We ran r2SCAN on AgCuAl2S4 (I-42m) and found that its mean Bader charge (Ag) is 0.41 e, its mean Bader charge (Cu) is 0.54 e, its mean Bader charge (Al) is 2.33 e and its mean Bader charge (S) is -1.40 e.
We ran r2SCAN on Sc3Ru2PtGa3 (P-62m) and found that its mean Bader charge (Sc) is 1.56 e, its mean Bader charge (Ru) is -1.58 e, its mean Bader charge (Pt) is -1.58 e and its mean Bader charge (Ga) is 0.02 e.
When SnPtNd (Pnma, #62) is calculated with r2SCAN, the mean Bader charge (Nd) is 1.59 e, the mean Bader charge (Pt) is -1.62 e and the mean Bader charge (Sn) is 0.03 e.
When Sc5InGa2 (I4/mcm) is calculated with r2SCAN, the mean Bader charge (Sc) is 1.36 e, the mean Bader charge (In) is -2.61 e and the mean Bader charge (Ga) is -2.09 e.
We ran r2SCAN on AgTaZr₂ (Pmmm, #47) and found that its mean Bader charge (Zr) is 1.00 e, its mean Bader charge (Ta) is -0.91 e and its mean Bader charge (Ag) is -1.10 e.
We ran r2SCAN+U+rVV10 on Mo₆NaBr₁₃ (P1̄, #2) and found that its mean Bader charge (Na) is 0.88 e, its mean Bader charge (Mo) is 0.97 e and its mean Bader charge (Br) is -0.52 e.
We ran r2SCAN on TaMnCu₆Se₈ (F4̄3m, #216) and found that its mean Bader charge (Cu) is 0.40 e, its mean Bader charge (Mn) is 0.98 e, its mean Bader charge (Ta) is 1.68 e and its mean Bader charge (Se) is -0.63 e.
We ran r2SCAN+U+rVV10 on MnCaRb₂Cl₆ (Fm3̄m, #225) and found that its mean Bader charge (Rb) is 0.89 e, its mean Bader charge (Ca) is 1.58 e, its mean Bader charge (Mn) is 1.48 e and its mean Bader charge (Cl) is -0.81 e.
We ran r2SCAN on Y5AuZn2 (I4/mcm) and found that its mean Bader charge (Y) is 1.34 e, its mean Bader charge (Au) is -3.01 e and its mean Bader charge (Zn) is -1.83 e.
We ran r2SCAN on Cu₃PtY₄ (Pmm2, #25) and found that its mean Bader charge (Y) is 1.57 e, its mean Bader charge (Pt) is -2.09 e and its mean Bader charge (Cu) is -1.40 e.
When SnPO₅H (P1̄, #2) is calculated with r2SCAN, the mean Bader charge (Sn) is 2.73 e, the mean Bader charge (H) is 0.64 e, the mean Bader charge (P) is 3.90 e and the mean Bader charge (O) is -1.46 e.
We ran r2SCAN+rVV10 on PuLaO₂Br₂ (P4mm, #99) and found that its mean Bader charge (La) is 2.08 e, its mean Bader charge (Pu) is 2.06 e, its mean Bader charge (O) is -1.33 e and its mean Bader charge (Br) is -0.74 e.